HSE06 run on NbO4Sc (space group Pnc2, orthorhombic), Sc self-interstitial (Sc_i) (remark: further charges may be stable) finished: E(0/+3) - E_VBM = 3.95 eV, E_CBM - E(0/+3) = 0.97 eV
r²SCAN+rVV10 shifted to the HSE06 gap run on AsRb3 (space group P6_3/mmc, hexagonal) finished: n(0) = 2.65, optical permittivity ε_opt = 7.01, 589 nm refractive index = 2.25, long-wavelength Δn = 0.237, birefringence value (Δn) at λ = 589 nm = 1.111, energy at which direct absorption first reaches 1 per micrometre = 0.62 eV
r²SCAN+rVV10 run on CsHoS2 (space group R-3m, rhombohedral), 300 K finished: wavenumber below which vibrational modes carry 50% of the heat current = 50 cm-1, wavenumber below which vibrational modes carry 90% of the heat current = 107 cm-1
r2SCAN run on CuSe (space group P63mc) finished: mean atoms-in-molecules (AIM) basin volume for Cu = 14.2 Å^3, mean atoms-in-molecules (AIM) basin volume for Se = 26.1 Å^3
r²SCAN+U run on BaMg30NiO32 (space group P4/mmm, tetragonal) finished: E_above_hull = 83 meV atom⁻¹, D_calc = 3.83 g/cm³
r2SCAN run on CaIr3Si2 (1 0 1) (space group Imma, orthorhombic), alt. termination finished: surface energy σ = 1.78 J m-2
r2SCAN run on Mg2Sn5 (space group Pmmn, orthorhombic) finished: heat of formation = 0.04 eV per atom
r2SCAN run on F8MgPd2 (space group C2/m, monoclinic) finished: volume = 12.3 A^3/atom
HSE06 run on FSe2SnSr (space group P4/nmm, tetragonal) finished: computed band gap Eg = 0.00 eV
r2SCAN run on InLaNY2 (space group P4/mmm, tetragonal) finished: bulk modulus B0 = 83 GPa
r²SCAN+rVV10 run on B1 TeY (1 1 1), top layer a half-occupied layer of Te, then Y finished: vacuum work function = 4.33 eV
r2SCAN run on FeInLa3S7 (space group P6_3, hexagonal) finished: root-mean-square displacement of La along one axis at 298 K = 0.101 Å, root-mean-square displacement of Fe along one axis at 298 K = 0.115 Å, root-mean-square displacement of In along one axis at 298 K = 0.105 Å, root-mean-square displacement of S along one axis at 298 K = 0.103 Å